{"compound": "Zr₂Cr₃Si", "space_group": "Cmcm, #63", "method": "DFT (r2SCAN)", "B_0 [GPa]": 105}
{"compound": "SrIrSi₃", "space_group": "I4mm, #107", "method": "DFT (r2SCAN)", "volume-normalized absorption cross section of a small nanosphere in water (400–700 nm) [μm²/μm³]": 19, "volume-normalized absorption cross section of a small nanosphere in water (700–1350 nm) [μm²/μm³]": 4.7}
{"compound": "Sc₅Ni₂Cu", "space_group": "I4/mcm, #140", "method": "DFT (r2SCAN)", "magnetisation μ_0M [T]": 0.051, "spin polarisation P(E_F) [%]": 12}
{"compound": "L12 ScIn3", "space_group": "Pm-3m", "method": "DFT (LDA)", "density [g cm⁻³]": 7.63, "energy above the convex hull of competing phases [meV atom⁻¹]": -28, "DOS at E_F [per eV per atom]": 0.52}
{"compound": "Mg4V4SiP15O48", "space_group": "P1", "method": "r2SCAN+U", "density [g cm⁻³]": 3.00, "energy above the convex hull of competing phases [meV atom⁻¹]": 19, "DOS at E_F [per eV per atom]": 0.18}
{"compound": "BaAg2GeSe2S2", "space_group": "C2", "method": "r2SCAN+SOC", "remark": "The undoped crystal's own electrons and holes change the coefficient by 10 μV/K or more up to 10¹⁸ per cm³ at 900 K, and the second set's often at heavier doping and lower temperature too. Those values hang on the gap, and on giving electrons and holes the same relaxation time. r2SCAN usually makes a gap too narrow. HSE06 gives these bands a gap of 1.29 eV", "undoped electrical conductivity over relaxation time along the best-conducting direction at 600 K [×10¹⁸ per Ω m s]": 0.0024, "undoped electrical conductivity over relaxation time along the best-conducting direction at 900 K [×10¹⁸ per Ω m s]": 0.053, "undoped electrical conductivity over relaxation time along the second principal axis at 600 K [×10¹⁸ per Ω m s]": 0.0022, "undoped electrical conductivity over relaxation time along the second principal axis at 900 K [×10¹⁸ per Ω m s]": 0.047, "smallest principal value of intrinsic σ/τ at 600 K [×10¹⁸ per Ω m s]": 0.0015, "smallest principal value of intrinsic σ/τ at 900 K [×10¹⁸ per Ω m s]": 0.032}
{"compound": "PdTeICl", "space_group": "P-1", "method": "r2SCAN+rVV10", "κ_L along a at 300 K (BTE, r2SCAN) [W m⁻¹ K⁻¹]": 2.22, "κ_ph(300 K) parallel to b from the Peierls–Boltzmann equation at the r²SCAN level [W m⁻¹ K⁻¹]": 2.85, "lattice thermal conductivity along the c axis at 300 K (BTE, r2SCAN) [W m⁻¹ K⁻¹]": 1.14, "r2SCAN BTE mean free path Λ_50 at 50% thermal conductivity accumulation at 300 K [nm]": 14.5, "isotopically pure average lattice thermal conductivity at 300 K (r2SCAN, BTE) [W m⁻¹ K⁻¹]": 2.02, "four-phonon scattering rate of heat-carrying phonons normalized to their total rate at 300 K (Boltzmann equation, r2SCAN functional) [%]": 11.0}
{"compound": "Sc₃Rh₇P₄", "space_group": "C2/m, #12", "method": "DFT (r2SCAN)", "remark": "metallic, and in good metals electrons carry most of the heat", "ratio of bulk modulus to shear modulus": 2.34, "longitudinal wave velocity [km s⁻¹]": 6.20, "shear wave velocity [km s⁻¹]": 3.23, "mean sound velocity v_m [km s⁻¹]": 3.62, "Debye characteristic temperature [K]": 440, "amorphous limit of the lattice thermal conductivity [W m⁻¹ K⁻¹]": 1.2}
{"compound": "RuGa₃", "space_group": "P4₂/mnm, #136", "system": "Al substituting for Ga (AlGa), 8j position, fractional coordinates 0.35, 0.35, 0.27, at the defect's most favourable allowed chemical potentials", "method": "r2SCAN with HSE06 band edges", "E_f(q = 0, E_F = E_VBM) [eV]": 0.16, "E_f(q = -2, E_F = E_VBM) [eV]": 2.26}
{"compound": "Ba₂AgNpSe₅", "space_group": "Cmc2₁, #36", "method": "r2SCAN+rVV10", "E_coh per atom [eV atom⁻¹]": 4.51, "density [g cm⁻³]": 6.45, "formation energy per atom including spin-orbit coupling [eV atom⁻¹]": -1.618}
{"compound": "SrHg₂Se₂S", "space_group": "Cmc2₁, #36", "method": "r2SCAN+rVV10", "E_form [eV atom⁻¹]": -0.9}
{"compound": "Na₂SbAsSe₄", "space_group": "C2, #5", "method": "r2SCAN+rVV10", "rigidity modulus [GPa]": 15, "tensile modulus [GPa]": 37}
{"compound": "Ti0.95Zr0.05O2", "space_group": "Pbca", "system": "random alloy", "method": "hybrid DFT (HSE06)", "conduction band edge near k = (0.32, 0.04, 0) relative to the VBM [eV]": 4.06}
{"compound": "Ag6Mo2O7ClF3", "space_group": "P3m1", "method": "DFT (r2SCAN)", "C11 [GPa]": 83.5, "C12 [GPa]": 60.8, "C13 [GPa]": 61.3, "C33 [GPa]": 99.0, "C44 [GPa]": 5.4, "C14 [GPa]": -2.5}
{"compound": "clinopyroxene MgGeO3", "space_group": "C2/c", "system": "Al on Ge's site", "method": "r2SCAN with HSE06 band edges", "emission FWHM at 300 K for electron capture in charge state 0 [eV]": 0.72}
{"compound": "CsCu3O2", "space_group": "R-3m", "method": "r2SCAN+U+rVV10", "E_form [eV atom⁻¹]": -0.8}